## cesium indium iodide CsInI2 in R-3m
r²SCAN results
ΔHf: -1.24 eV/atom

## Ag4Hg2Sn2SOTe6 in Cm
r²SCAN results
mixing enthalpy with respect to Cm Ag2HgSnSTe3 and Cm Ag2HgSnOTe3: 1.656 meV/atom

## Zr3PN6 in Cmc21
r²SCAN results
shortest P–N bond length: 1.62 Å
shortest Zr–N bond length: 2.13 Å

## Ag2HgSiS3Se in Cm
GW (G0W0 from PBE) results
calculated direct gap Eg,dir: 1.163 eV

## Ag2CrGaO4 in C2/m
r²SCAN results
maximum local spin moment: 2.833 μ_B

## calcium ruthenium fluoride CaRuF6 in P312
r²SCAN results
net spin moment: 0.00 μB/atom

## indium gallium nitride In4GaN5 in I-4, gap: HSE06, wavelength: 193, period: 100, width: 30, height: 150
Meep, on r2SCAN with the gap of HSE06 results
extinction ratio of the wire grid at 193 nm: 36.3 dB
wire-grid transmittance T at λ = 193 nm: 25 %

## Ra2AlCmO5 in P21/m
HSE results
calculated minimum direct energy gap: 3.85 eV
calculated band-gap energy (incl. SOC): 3.44 eV

## CsTcHBr6 in P-1
r2SCAN+rVV10 results
electron effective mass me* at 2° to [10−1]: 5.6 m₀
electron effective mass me* at 8° to [111]: 20 m₀
electron effective mass me* at 19° to [01−1]: 48 m₀

## strontium lanthanum oxide SrLa2O4 in Fd-3m, O_i center
r2SCAN with HSE06 band edges results
number of unpaired electrons in the +1 charge state: 1
number of unpaired electrons in the 0 charge state: 0.00
number of unpaired electrons in the -2 charge state: 0.00

## FeIr7 in Fm-3m
LDA results
net spin moment: 0.00 μB/atom

## hafnium molybdenum carbide HfMoC2 in R3m
r²SCAN results
interband imaginary permittivity ε″ at 3 eV: 24
interband imaginary permittivity ε″ at 5 eV: 13

## VGeP in P4/nmm
r²SCAN results
near-Fermi-level density of states (DOS, window half-width ≈ 0.2 eV): 0.275 states/eV per atom

## intermetallic Ba2In3Al4Sn in P-4m2
r²SCAN results
CIE 1976 lightness: 83
a*: 0.00
b* value: -2
C* (CIELAB color): 2

## Cu3HfO4 in C2/m
r²SCAN results
ΔHf: -1.71 eV/atom

## BiCdS2Br in C2/m
r²SCAN results
bulk/shear modulus ratio: 1.90
longitudinal speed of sound: 3.30 km/s
shear wave velocity: 1.83 km/s
mean acoustic wave velocity: 2.04 km/s
Debye temperature (ΘD): 207 K
glass limit of κ_lat: 0.45 W/(m·K)